Simulation summary

[HSE06 + spin-orbit coupling] In2Te5 (I4/m), n-type carriers: absolute Seebeck coefficient S(T = 600 K) at doping level N = 1e+18 cm⁻³ = -607 uV/K, absolute Seebeck coefficient S(T = 600 K) at doping level N = 1e+19 cm⁻³ = -410 uV/K, absolute Seebeck coefficient S(T = 600 K) at doping level N = 1e+20 cm⁻³ = -229 uV/K, absolute Seebeck coefficient S(T = 600 K) at doping level N = 1e+21 cm⁻³ = -90 uV/K
[r²SCAN] parawollastonite (CaSiO3) (P21/c), (100) facet, terminated by O over Si, 2 O and O: surface formation energy = 1.21 J/m^2
[N12] In2Al5Sb4As3 (R3m), under 1 GPa: cell volume per atom = 27.0 Å3/atom
[r²SCAN] La2Au3Ga6 (P-62m): shortest Ga–Ga distance = 2.56 angstrom, distance between the nearest gold and gallium atoms = 2.57 angstrom, distance between the nearest lanthanum and gold atoms = 3.32 angstrom
[SCAN] Ru4CuPtAl6 (C2/m) (remark: doubtful: it includes the strain energy of another functional's geometry): formation energy per atom = -0.96 eV/atom
[r²SCAN] Sr4Pt9Al24 (P-1): number of 5d electrons per platinum atom in filled states = 9.0, occupied Pt 5d band centre relative to EF = -4.32 eV, number of 3p electrons per aluminum atom in filled states = 2.2, occupied Al 3p band centre relative to EF = -3.44 eV
[HSE] SrTiO3 (P4mm), interstitial H (remark: By its imaginary polar vibration the perfect crystal would distort at 0 K, and these numbers are for the undistorted form): (+1/0) thermodynamic transition level above the valence band edge = 3.36 eV, (+1/0) thermodynamic transition level below the conduction band edge = 0.00 eV
[optB86b-vdW] PdIn (Pm-3m), +3.6% biaxial strain in the (110) plane, other dimensions held: calculated bandgap = 0.00 eV [measured: unstrained PdIn (B2, Pm-3m): band gap 0 eV (a metal, no gap)]